Tm₂TeO₆ (P4₂/mnm) | r2SCAN, harmonic | upper bound over lower bound of the lowest forbidden phonon frequency range (DFT-r2SCAN, 1 if there is none) 1.05 | zero-point energy (r2SCAN) 67.0 meV per atom | lattice vibrational entropy (r2SCAN, T = 298 K) 180.9 J/(mol K)
IrCr (Pmma) | PBEsol+DMFT | Sommerfeld constant 5.110 mJ/(mol K²)